Calculated properties

formula  space group  method  cell volume V (Z = 1) [Å³]  volume per atom [Å³]
TiWN  P3m1, trigonal  GGA-PBE  36.83  12.28